Formula, Symmetry, Functional, Calculated band gap [eV]
PdTa, P4/nmm, LAK, 0.00
SrRb₄Cl₆, R3̄c, hybrid DFT (HSE06), 6.40